With GGA-PBE, we obtain for MnPtIn in P63/mmc a volume of the conventional unit cell (6 atoms) of 105.2 Å³.
With GGA-PBE, we obtain for CeTa2O6 in C2/m a conventional cell volume of 257.2 Å³, a number of atoms in the cell of 18 and a volume per atom of 14.29 Å³.